Calculated properties

Compound, Space group, Theory, Result
Pb2CoTeO6, P-1, r²SCAN+U shifted to the HSE06 gap, n(0) 2.28; ε_inf 5.20; refractive index at 589 nm 2.36; Δn(λ → ∞) 0.011; birefringence value (Δn) at λ = 589 nm 0.014; Abbe number Vd 23
TaIr3, "P63/mmc, hexagonal", r2SCAN, electron-phonon resistivity at 300 K 9 μΩ-cm